{"formula": "Bi2YO4Se", "sg": "P4/mmm, #123", "xc": "r2SCAN", "V_zz at the O nucleus [×10²¹ V/m²]": -6.83, "O-site field-gradient asymmetry parameter": 0.87, "absolute value of eQV_zz/h at the oxygen nucleus [MHz]": 4.23, "frequency of the uppermost O NQR line [MHz]": 1.14, "V_zz at the Se nucleus [×10²¹ V/m²]": -27.9, "Se-site field-gradient asymmetry parameter": 0.00}
{"formula": "InZn2Pd2Ti", "sg": "P-3m1, #164", "xc": "r2SCAN", "V_zz at the In nucleus [×10²¹ V/m²]": -15.8, "In-site field-gradient asymmetry parameter": 0.00, "absolute value of eQV_zz/h at the indium nucleus [MHz]": 295, "frequency of the uppermost In NQR line [MHz]": 49.2}